Simulation summary

r2SCAN+U run on Cs2VO(P2O7) in Pnma finished: C11 = 37.2 GPa, C12 = 12.4 GPa, C13 = 22.7 GPa, C22 = 77.7 GPa, C23 = 25.0 GPa, C33 = 72.9 GPa
DFT (r2SCAN) run on Pd2Au3Bi2 in P-1 finished: C11 = 128 GPa, C12 = 84.5 GPa, C13 = 103 GPa, C22 = 106 GPa, C23 = 85.2 GPa, C33 = 134 GPa
DFT (r2SCAN) run on GeHf2 in I4/mcm finished: C11 = 266 GPa, C12 = 83.8 GPa, C13 = 74.7 GPa, C33 = 276 GPa, C44 = 118 GPa, C66 = 87.0 GPa
r2SCAN+rVV10 run on C18H18Cl2F4N2Pd in P-1 finished: C44 = 7.2 GPa, C55 = 7.4 GPa, C66 = 2.9 GPa, C14 = 0.4 GPa, C15 = 2.2 GPa, C16 = -2.2 GPa
DFT (r2SCAN) run on KLaTiO4 in P4/nmm finished: C11 = 202 GPa, C12 = 56.4 GPa, C13 = 73.5 GPa, C33 = 128 GPa, C44 = 35.7 GPa, C66 = 81.6 GPa
r2SCAN+rVV10 run on C6H3CsN2O6 in P-1 finished: C24 = -7.0 GPa, C25 = -6.0 GPa, C26 = -3.8 GPa, C34 = 6.3 GPa, C35 = -14.7 GPa, C36 = -4.1 GPa
r2SCAN+rVV10 run on C15H23NO5 in P1 finished: C44 = 9.5 GPa, C55 = 10.5 GPa, C66 = 6.6 GPa, C14 = 2.7 GPa, C15 = -6.0 GPa, C16 = 1.7 GPa
DFT (r2SCAN) run on AlHf2Sn in P21/m finished: C11 = 202 GPa, C12 = 70.5 GPa, C13 = 98.2 GPa, C22 = 195 GPa, C23 = 88.1 GPa, C33 = 143 GPa
DFT (r2SCAN) run on In3Mg4Pd2 in C2/m finished: C11 = 104 GPa, C12 = 50.2 GPa, C13 = 36.7 GPa, C22 = 134 GPa, C23 = 53.1 GPa, C33 = 108 GPa
DFT (r2SCAN) run on Al3Zn13 in Amm2 finished: C11 = 124 GPa, C12 = 69.4 GPa, C13 = 71.2 GPa, C22 = 82.3 GPa, C23 = 70.3 GPa, C33 = 159 GPa
r2SCAN+U and HSE06 run on Bi2MgMnO6 in R3 finished: C15 = -9.8 GPa
DFT (r2SCAN) run on Ge2La2Sn in P4/mbm finished: C11 = 74.8 GPa, C12 = 63.0 GPa, C13 = 47.8 GPa, C33 = 126 GPa, C44 = 33.7 GPa, C66 = 21.8 GPa
r2SCAN+U run on Cu3Mn2F12·12H2O in P-1 finished: C24 = -3.8 GPa, C25 = 3.3 GPa, C26 = -5.2 GPa, C34 = 5.4 GPa, C35 = 3.0 GPa, C36 = -3.7 GPa
DFT (r2SCAN) run on Ca2Ga3 in Fdd2 finished: C44 = 36.0 GPa, C55 = 33.2 GPa, C66 = 51.2 GPa
r2SCAN+rVV10 run on Hg4S3Se in Pmn21 finished: C11 = 76.9 GPa, C12 = 48.3 GPa, C13 = 45.4 GPa, C22 = 70.6 GPa, C23 = 43.2 GPa, C33 = 88.7 GPa
DFT (r2SCAN) run on Ge2IrPt in Pmc21 finished: C44 = 91.2 GPa, C55 = 79.9 GPa, C66 = 83.3 GPa
DFT (r2SCAN) run on FH3KO4P in P21/c finished: C44 = 14.3 GPa, C55 = 12.5 GPa, C66 = 11.8 GPa, C15 = -4.0 GPa, C25 = -7.9 GPa, C35 = 1.8 GPa
DFT (r2SCAN) run on CuLaMg in C2/m finished: C44 = 30.0 GPa, C55 = 14.5 GPa, C66 = 29.4 GPa, C15 = 4.3 GPa, C25 = 0.1 GPa, C35 = -8.1 GPa
DFT (r2SCAN) run on BiO5PPb in P-1 finished: C45 = 16.9 GPa, C46 = 1.4 GPa, C56 = 4.7 GPa
DFT (r2SCAN) run on Ag2Ba6IrPd in R3 finished: C15 = -0.5 GPa
r2SCAN+rVV10 run on Ge4SnTe5 in Immm finished: C11 = 106 GPa, C12 = -5.0 GPa, C13 = 50.8 GPa, C22 = 164 GPa, C23 = -1.7 GPa, C33 = 106 GPa
DFT (r2SCAN) run on OScZr3 in Pm-3m finished: C11 = 183 GPa, C12 = 88.4 GPa, C44 = 73.3 GPa
DFT (r2SCAN) run on monoclinic Cu2S3Si finished: C11 = 152 GPa, C12 = 60.2 GPa, C13 = 51.9 GPa, C22 = 157 GPa, C23 = 53.7 GPa, C33 = 156 GPa
DFT (r2SCAN) run on Ir3Ni2Sr in P6/mmm finished: C11 = 297 GPa, C12 = 145 GPa, C13 = 134 GPa, C33 = 336 GPa, C44 = 93.4 GPa
r2SCAN+rVV10 run on AgO3Se in C2/m (remark: elastically unstable) finished: C44 = -4.1 GPa, C55 = 16.1 GPa, C66 = 15.5 GPa, C15 = -1.8 GPa, C25 = 7.4 GPa, C35 = -4.1 GPa
r2SCAN+rVV10 run on SrLa5Sb6 in C2/m finished: C11 = 84.7 GPa, C12 = 30.1 GPa, C13 = 43.0 GPa, C22 = 84.7 GPa, C23 = 43.0 GPa, C33 = 71.6 GPa
DFT (r2SCAN) run on Mo3Ti4 in Cm finished: C44 = 34.3 GPa, C55 = 51.5 GPa, C66 = 47.3 GPa, C15 = -4.9 GPa, C25 = -3.3 GPa, C35 = 2.1 GPa
DFT (r2SCAN) run on MgMn6P4 in P-6m2 finished: C11 = 253 GPa, C12 = 55.4 GPa, C13 = 63.4 GPa, C33 = 190 GPa, C44 = 85.0 GPa
DFT (r2SCAN) run on Ga3RhSi2Y3 in P-62m finished: C11 = 168 GPa, C12 = 56.0 GPa, C13 = 67.7 GPa, C33 = 201 GPa, C44 = 94.0 GPa
r2SCAN+U run on CrFeMg14O16 in Pmmm finished: C44 = 132 GPa, C55 = 131 GPa, C66 = 146 GPa
DFT (r2SCAN) run on CaIn4Pd in Cmcm finished: C11 = 98.8 GPa, C12 = 32.4 GPa, C13 = 53.4 GPa, C22 = 116 GPa, C23 = 43.5 GPa, C33 = 78.4 GPa
DFT (r2SCAN) run on Sr6(BP4O16)(PO4) in I-4c2 finished: C11 = 118 GPa, C12 = 48.0 GPa, C13 = 49.1 GPa, C33 = 148 GPa, C44 = 37.9 GPa, C66 = 29.3 GPa